Calculated properties

Compound & Space group & Functional & Remark & Result \\
\hline
rhombohedral Ni3Se2 & R32 & CHGNet 0.3.0 (machine-learned potential) & - & cell volume (hexagonal axes) 228.2 Å³; number of formula units Z 3; volume per atom 15.21 Å³ \\
B-type scandium sesquioxide & C2/m & r²SCAN+rVV10 & - & cell volume 329.8 Å³; number of formula units Z 6 \\
Mg2CuZnS4 & P4mm & DFT-PBEsol & - & cell volume 129.2 Å³; number of formula units Z 1 \\
Ca$_{3}$SrO$_{4}$ & Cmmm & DFT-r2SCAN & - & cell volume 234.2 Å³; number of formula units Z 2 \\
Ga$_{2}$ZnCuBa$_{8}$N$_{8}$ & C2/m & optB86b-vdW & - & cell volume 879.2 Å³; number of formula units Z 2 \\
Au2Cu3InSn6 & P-3m1 & DFT-r2SCAN & - & cell volume 258.7 Å³; number of atoms in the cell 12 \\
AgKTe & P6$_{3}$/mmc & HSEsol & - & cell volume (Z = 2) 186.2 Å³; volume per atom 31.03 Å³ \\
HfCuAl2 & P4/mmm & PET-OMat-S (machine-learned potential) & - & cell volume (4 atoms) 64.52 Å³ \\
zinc-blende strontium monoxide & - & MACE-MPA-0 (machine-learned potential) & - & cell volume (Z = 4) 181.7 Å³ \\
CuSc2CrO6 & C2/m & DFT-r2SCAN & - & cell volume (Z = 2) 216.5 Å³ \\
CsLuS2 & R-3m & DFT-r2SCAN & - & cell volume (hexagonal axes) 335.0 Å³; number of formula units Z 3 \\
AlMn$_{2}$ScAs & I4mm & SevenNet-0 (machine-learned potential) & - & cell volume 157.7 Å³; number of formula units Z 2 \\
InTa$_{3}$ & P4/mmm & HISS & - & cell volume 74.21 Å³; number of formula units Z 1 \\
Pt$_{2}$MnSc & I4/mmm & SevenNet-l3i5 (machine-learned potential) & - & cell volume (Z = 2) 129.1 Å³ \\
NbTaLi$_{2}$O$_{6}$ & Fm$\bar{3}$m & MACE-MPA-0 (machine-learned potential) & - & cell volume 503.5 Å³; number of formula units Z 4 \\
CrTa$_{2}$Si$_{2}$C$_{5}$ & P3m1 & DFT-PBEsol & doubtful & cell volume (Z = 2) 237.8 Å³; volume per atom 11.89 Å³ \\